Simulation summary

CaLaMnNbO6 (Pc) by HSE06 → calculated bandgap 3.4 eV
Cd2 Hg2 Mg1 S5 (R3m), at a pressure of 6 GPa by revTPSS → me* 0.10 m_0
Fe1 O8 P2 Sr1 (P-1) by r2SCAN+U → hole mass 14° off [011] 10 m_0, m* of holes at 7° from the a-axis 17 m_0
Ag3 Br2 F6 Tc1 (C2/m) by r2SCAN → saturation magnetization 0.11 T, degree of spin polarisation at the Fermi energy 97 %
La3FeIn (Pm-3m) by r2SCAN → K0 50 GPa
Ag1 Cl7 Cs2 (I4/mmm) by r2SCAN+rVV10 → average volume per atom 30 A^3/atom
Mo1 O6 Pd1 Sr2 (C2/m) by r2SCAN → magnitude of the Mo quadrupole coupling constant 7.17 MHz, maximum molybdenum nuclear quadrupole resonance (NQR) frequency 2.14 MHz
C16H22CdN4O8 (P-1) by r2SCAN+rVV10 → average volume per atom 9 A^3/atom